compound  space group  system  method  remark  result  measured
FeSi₂  Cmce, #64  -  DFT (PBEsol)  -  shear modulus 137 GPa; Young's modulus of elasticity 333 GPa  Young's modulus = 205 GPa
Ba₄PtTi₂O₁₀  Cmce, #64  -  r2SCAN meta-GGA  -  pressure derivative of the highest mode frequency 8.0 cm-1/GPa; Grüneisen parameter of the highest-frequency mode 1.01; minimum mode Grüneisen parameter γ_min (ω ≥ 50 cm-1) 0.33; volumetric elastic modulus 102 GPa  -
Co₄Ga₃Sn  R-3m, #166  -  r2SCAN meta-GGA  -  (ρλ)_max (worst transport axis) 46.5 ×10⁻¹⁶ Ω m²  -
FrCuPaSe₃  Cmcm, #63  -  r2SCAN+rVV10 shifted to the HSE06 gap  -  computed onset energy in excess of the band gap E_g 0.05 eV; lowest photon energy with direct absorption coefficient α_dir ≥ 10 μm⁻¹ 3.88 eV; α at 589 nm (direct transitions only) 0.00 per μm; limiting efficiency of a 0.5-micrometre-thick solar cell based on the direct absorption spectrum 13.5 %  -
Rb2Se3  Cmc21  holes  r2SCAN with spin–orbit coupling  The undoped crystal's own electrons and holes change the coefficient by 10 μV/K or more up to 10¹⁹ per cm³ at 900 K, and the second set's often at heavier doping and lower temperature too. Those values, of which some even have their sign reversed, hang on the gap, and on giving electrons and holes the same relaxation time. r2SCAN usually makes a gap too narrow. HSE06 gives these bands a gap of 1.55 eV  300 K Seebeck coefficient when doped to 1e+18 carriers per cubic centimeter 652 μV/K; 300 K Seebeck coefficient when doped to 1e+19 carriers per cubic centimeter 454 μV/K; 300 K Seebeck coefficient when doped to 1e+20 carriers per cubic centimeter 258 μV/K; 300 K Seebeck coefficient when doped to 1e+21 carriers per cubic centimeter 80 μV/K  -
SrLaCu₄  P6/mmm, #191  (10-13)-oriented surface  r2SCAN meta-GGA  -  electron work function 2.91 eV  -
Ti₆CuSn₂  P-62m, #189  -  HSE06 hybrid DFT  -  DOS within ~0.2 eV of E_F 0.699 states/eV per atom  -
Ra₃Ca₂Si₂N₆  C2/c, #15  -  r2SCAN meta-GGA  -  Ca-site V_zz 5.85 ×10²¹ V/m²; calcium electric field gradient (EFG) asymmetry parameter 0.48; magnitude of the Ca quadrupole coupling constant 5.77 MHz; highest Ca NQR frequency 1.21 MHz; Si-site V_zz 2.79 ×10²¹ V/m²; silicon electric field gradient (EFG) asymmetry parameter 0.30  -
K3Ba2US6  C2/m  -  r2SCAN+rVV10  -  elastic tensor component C11 70.8 GPa; elastic tensor component C12 24.9 GPa; elastic tensor component C13 19.8 GPa; elastic tensor component C22 68.2 GPa; elastic tensor component C23 17.2 GPa; elastic tensor component C33 45.5 GPa  -
a-Al-N (50 at.% N, balance Al)  -  vacant N site, average over sites, Fermi level at the valence band maximum, referenced to the N₂ molecule  HSE06 hybrid DFT  this method failed its lab check in oxides; a learned potential made the glass; the carrier often lies away from the defect  formation energy of the defect with charge -1 6.77 eV  -
AuAlSe2  P21/m  -  HSE06 hybrid DFT  -  computed E_g (with SOC) 0.00 eV  -
La₂O₂(SO₄)  C2/c, #15  holes  r2SCAN with spin–orbit coupling  -  600 K Seebeck coefficient when doped to 1e+18 carriers per cubic centimeter 823 μV/K; 600 K Seebeck coefficient when doped to 1e+19 carriers per cubic centimeter 624 μV/K; 600 K Seebeck coefficient when doped to 1e+20 carriers per cubic centimeter 426 μV/K; 600 K Seebeck coefficient when doped to 1e+21 carriers per cubic centimeter 226 μV/K  -
MnPdGe  P-62m, #189  double counting: following, bands: r2scan, kelvin: 600  r2SCAN+DMFT at 600 K  -  DMFT magnetic-ion character of the band-edge states (lesser of the two edge values, 0 if there is no gap or a broad band defines it) 0.00 %  -
Ba₂AlF₇  C2/c, #15  -  r2SCAN meta-GGA  without LO-TO splitting  highest phonon wavenumber at q = 0 (without LO–TO splitting) 715 cm-1  -
monoclinic ZrO₂  P2₁/c, #14  Al at the Zr position neighboring Sr at the Zr position  HSE06 hybrid DFT  the host may rearrange around Al_Zr–Sr_Zr(0)  net spin moment at charge 0 1 Bohr magnetons  -
AgNO₃  R3c, #161  Ho at the Ag position  r2SCAN with HSE06 band edges  further charges may be stable; 4f levels left out  double donor level (+2/+1) above E_v 1.83 eV; double donor level (+2/+1) below E_c 1.75 eV; donor level (+1/0) above E_v 3.51 eV; donor level (+1/0) below E_c 0.07 eV  -